Calculated properties

formula, space group, case, functional, result
Rb3KZn2Pb2, Pm, -, r²SCAN, n-type DOS effective mass 0.48 m_e; electron effective density of states (Nc) at room temperature 8.3e+18 per cm³; CB1–CB2 separation 0.06 eV; effective mass of holes 1.2 m_e; hole density-of-states effective mass 1.5 m_e; effective density of states at the valence band edge at room temperature 4.7e+19 per cm³
rhombohedral CaRb₂P₂O₆, #166, -, r²SCAN, average on-site harmonic force constant for rubidium 46 N/m; average on-site harmonic force constant for calcium 135 N/m; average on-site harmonic force constant for phosphorus 910 N/m; average on-site harmonic force constant for oxygen 305 N/m
rhombohedral Lu₂AsTe, #166, -, G₀W₀@r2SCAN, inelastic lifetime τ of 2 eV electrons in the G0W0 approximation 6.5 fs; G₀W₀ IMFP for 2 eV electrons 2.8 nm; G₀W₀ IMFP for 5 eV electrons 0.8 nm; hot-hole lifetime at 2 eV (G0W0) 21.9 fs; inelastic scattering length of holes at 2 eV in the G0W0 approximation 12.3 nm
V₂CGe MAX phase, -, sheared by +1.12% between the [1-100] and [11-20] axes, r²SCAN, DOS within ~0.2 eV of E_F 0.605 states/eV per atom; strain energy E_s 0.418 meV per atom; shear stress τ 1.019 GPa
tetragonal Sr-Ag-Ga-Sn compound Sr₂AgGa₃Sn₄, #115, -, r²SCAN, lightness (L*) 82; a* value 0.00; yellowness (b*) 1; CIELAB chroma C* 1
triclinic CrCaP₂O₇(001) surface, #2, terminated by O over O, r2SCAN+U, surface energy γ 0.67 J/m²
tetragonal Cr-Co-Pt compound CrCo₂Pt₉, #123, -, r²SCAN, calculated E_g (with SOC) 0.00 eV
double perovskite WCaSr₂O₆, #14, at T = 300 K, r²SCAN, wavenumber below which modes carry 50% of the heat in a polycrystal with 100 nm grains 65 cm⁻¹; wavenumber below which modes carry 90% of the heat in a polycrystal with 100 nm grains 246 cm⁻¹